Calculated properties

r2SCAN+U gives NiMnIn2O6 [P21/c] a volume of the conventional unit cell of 208.2 Å³, a number of atoms in the cell of 20 and a volume per atom of 10.41 Å³.
MACE-MPA-0+D3(BJ) (machine-learned potential) predicts that InGa3B4Se8 [P3m1, no. 156] has a volume of the conventional unit cell of 337.9 Å³, a number of atoms in the cell of 16 and a volume per atom of 21.12 Å³.
EAM (force field) gives PdPb4 [Ccce, no. 68] a volume of the conventional unit cell of 578.5 Å³ and a number of atoms in the cell of 20.
r²SCAN predicts that Fe2Ir [I4/mmm, no. 139] has a volume of the conventional unit cell (Z = 2) of 77.82 Å³ and a volume per atom of 12.97 Å³.
PBEsol+D3(BJ) predicts that B1 magnesium oxide has a volume of the conventional unit cell (8 atoms) of 73.03 Å³.
r2SCAN+rVV10 predicts that MgBe3Po2Te2 [P-4m2, no. 115] has a volume of the conventional unit cell of 210.0 Å³, a number of formula units Z of 1 and a volume per atom of 26.25 Å³.
EAM (force field) gives B2 CoFe a volume of the conventional unit cell (2 atoms) of 22.74 Å³.
rev-vdW-DF2 predicts that Ge4SSe3 [Pm, no. 6] has a volume of the conventional unit cell of 182.6 Å³, a number of formula units Z of 1 and a volume per atom of 22.83 Å³.
r²SCAN predicts that stannite-type Cu2CdSnTe4 has a volume of the conventional unit cell (16 atoms) of 483.8 Å³.
DFT-LDA gives TaHfW3 [I4mm, no. 107] a volume of the conventional unit cell of 165.1 Å³ and a number of atoms in the cell of 10.
GGA-PBEsol gives HfWO5 [Pm] a volume of the conventional unit cell of 95.25 Å³ and a number of atoms in the cell of 7.
GGA-PBEsol predicts that CuZr [Pm-3m, no. 221] has a volume of the conventional unit cell of 33.46 Å³ and a number of atoms in the cell of 2.